r2SCAN, quasi-harmonic to first order gives monoclinic Ti5NbO12 (titanium niobium oxide) [C2/m] a r2SCAN-calculated average linear thermal expansivity at T = 300 K of 9.7 ppm/K, a r2SCAN average linear TEC in the range 300–1000 K of 11.1 ppm/K, a Grüneisen γ (300 K, r²SCAN) of 2.13, a (∂P/∂T)_V at 300 K (r2SCAN) of 6.39 MPa/K, a coefficient of thermal expansion αa in the a direction at 300 K calculated with r2SCAN of 10.6 ppm/K and a linear thermal expansion coefficient along the b axis at 300 K (r2SCAN) of 7.8 ppm/K.